Simulation summary

1. rhombohedral thorium nitride fluoride in R$\bar{3}$m, V$_\text{N}$ defect, under the most favorable growth conditions for the defect: r2SCAN with HSE06 band edges defect formation energy at mid-gap -0.04 eV
2. hexagonal BaAg$_{2}$ in P6/mmm: r2SCAN vibrational contribution to the free energy at 50 K 12 meV atom⁻¹, vibrational contribution to the free energy at 100 K 3 meV atom⁻¹, vibrational contribution to the free energy at 200 K -33 meV atom⁻¹, vibrational contribution to the free energy at 298 K -80 meV atom⁻¹, vibrational contribution to the free energy at 600 K -271 meV atom⁻¹, vibrational contribution to the free energy at 1000 K -583 meV atom⁻¹
3. trigonal KTl$_{3}$Co$_{2}$Cl$_{8}$ in P$\bar{3}$m1: r2SCAN+U+rVV10 shifted to the HSE06 gap refractive index at 589 nm (E ⊥ c) 1.83, refractive index along the c axis at 589 nm 1.91
4. orthorhombic Sn$_{3}$As in Pmm2: r2SCAN+rVV10 shortest Sn–As distance 2.72 Å, first-neighbor distance r(Sn–Sn) 2.96 Å
5. tetragonal Hf$_{3}$Te$_{2}$ in I4/mmm, under biaxial strain of +2.4% in the (001) plane, other dimensions fixed: TASK electronic density of states near the Fermi level (within about 0.2 eV) 0.399 states/eV per atom
6. hexagonal BaMgCu$_{2}$ in P6$_{3}$/mmc: r2SCAN absolute value of the nuclear quadrupole coupling constant of magnesium 13.7 MHz, highest-frequency Mg NQR line 4.12 MHz, EFG V$_{zz}$ (Cu) 5.62 ×10²¹ V/m², asymmetry parameter η of the Cu EFG tensor 0.00, absolute value of the nuclear quadrupole coupling constant of copper 29.9 MHz, highest-frequency Cu NQR line 15.0 MHz
7. L12 PtPd$_{3}$, -3% (001) biaxial strain: PET-OMat-S (machine-learned potential) lowest zone-center optical phonon frequency (negative if imaginary) 118.0 cm⁻¹
8. monoclinic SrCuScF$_{6}$ in C2/m: r2SCAN calculated E$_{g}$^dir 2.53 eV
9. hexagonal HoMg$_{2}$Cu$_{9}$ in P6$_{3}$/mmc: r2SCAN reflectivity (450 nm) 60 %, reflectivity (550 nm) 66 %, reflectivity (633 nm) 77 %, reflectivity (650 nm) 79 %
10. cubic antiperovskite Ca$_{3}$SnN: r2SCAN Sn 5s electron count per atom (filled states) 1.7, centroid of the occupied Sn 5s PDOS (E$_{F}$ = 0) -6.49 eV, Sn 5p electron count per atom (filled states) 4.1, centroid of the occupied Sn 5p PDOS (E$_{F}$ = 0) -0.89 eV, N 2p electron count per atom (filled states) 4.9, centroid of the occupied N 2p PDOS (E$_{F}$ = 0) -1.33 eV
11. tetragonal Cs$_{4}$PtS in P4/mmm: r2SCAN shifted to the HSE06 gap long-wavelength refractive index 2.08, electronic part of the relative permittivity (ε$_{el}$) 4.33, real refractive index (589 nm) 2.28, optical anisotropy Δn in the long-wavelength limit 0.005, birefringence at 589 nm 0.039, photon energy at which the direct absorption coefficient reaches 1 μm⁻¹ 2.32 eV
12. monoclinic Y$_{3}$ZnGa$_{3}$ in C2/m: r2SCAN Y 4d electron count per atom (filled states) 2.0, centroid of the occupied Y 4d PDOS (E$_{F}$ = 0) -1.78 eV, Zn 3d electron count per atom (filled states) 9.9, centroid of the occupied Zn 3d PDOS (E$_{F}$ = 0) -7.44 eV, Ga 4s electron count per atom (filled states) 1.2, centroid of the occupied Ga 4s PDOS (E$_{F}$ = 0) -6.39 eV
13. PbSnSSe in P2/m, -1.6% biaxial strain in the (010) plane: MACE-MPA-0 (machine-learned potential) lowest zone-center optical phonon frequency (negative if imaginary) -70.68 cm⁻¹
14. monoclinic TeOF$_{2}$ in P2$_{1}$: r2SCAN+rVV10 shortest Te–O distance 1.92 Å, shortest Te–F distance 1.93 Å
15. trigonal Ba$_{3}$Bi$_{2}$TeO$_{9}$ in P$\bar{3}$c1, electrons: r2SCAN + spin-orbit coupling Seebeck coefficient at room temperature and a carrier concentration of 1e+18 cm⁻³ -420 uV/K, Seebeck coefficient at room temperature and a carrier concentration of 1e+19 cm⁻³ -228 uV/K, Seebeck coefficient at room temperature and a carrier concentration of 1e+20 cm⁻³ -76 uV/K, Seebeck coefficient at room temperature and a carrier concentration of 1e+21 cm⁻³ -24 uV/K
16. tetragonal Y$_{2}$TiN$_{3}$ in I4/mmm: r2SCAN crystallographic density D$_{x}$ 5.71 g/cm^3, energy above the lowest-energy combination of other phases 186 meV atom⁻¹, crystal binding energy relative to isolated atoms 6.32 eV/atom, electronic density of states at the Fermi level N(E$_{F}$) 0.26 per eV per atom
17. tetragonal La$_{2}$Cu$_{2}$S$_{5}$ in P4$_{2}$/m: PET-OMat-S (machine-learned potential) volume per atom 22.2 Å^3/atom
18. rhombohedral (As$_{2}$)(S$_{6}$)$_{2}$(As$_{4}$O$_{6}$)$_{2}$ in R$\bar{3}$m: evGW0 from r2SCAN minimum direct band gap (evGW0) 4.38 eV
19. hexagonal gallium sesquisulfide, Ga$_\text{i}$ defect, under the most favorable growth conditions for the defect: r2SCAN with HSE06 band edges formation energy in the -3 charge state with the Fermi level at the valence band maximum 11.75 eV
20. monoclinic Mg$_{3}$PBrI$_{2}$ in Pm: PBEsol θ$_{D}$^el 163.0 K
21. monoclinic MnNiP$_{4}$ in P2/m: r2SCAN stiffness matrix element C$_{46}$ 2.0 GPa
22. cubic In$_{5}$S$_{8}$ in F$\bar{4}$3m, (100) face, terminated by 2 S over In$_{2}$S$_{2}$: r2SCAN half the trace of the surface stress tensor (tensile positive) 0.6 N/m
23. monoclinic Sr$_{4}$Bi$_{2}$O in P2$_{1}$/m, electrons: r2SCAN + spin-orbit coupling (remark: The undoped crystal's own electrons and holes change the coefficient by 10 μV/K or more up to 10¹⁸ per cm³ at 600 K and up to 10¹⁹ at 900 K, and the second set's often at heavier doping and lower temperature too. Those values hang on the gap, and on giving electrons and holes the same relaxation time. r2SCAN usually makes a gap too narrow. HSE06 gives these bands a gap of 0.14 eV) Seebeck coefficient at 900 K and a carrier concentration of 1e+18 cm⁻³ -114 uV/K, Seebeck coefficient at 900 K and a carrier concentration of 1e+19 cm⁻³ -164 uV/K, Seebeck coefficient at 900 K and a carrier concentration of 1e+20 cm⁻³ -122 uV/K
24. B11 TiAu, -2% (001) biaxial strain: PBEsol+DMFT largest persistent d-electron local moment in the paramagnet 0.087 μB, largest instantaneous d-shell magnetic moment 1.653 μB, mass enhancement factor 1.136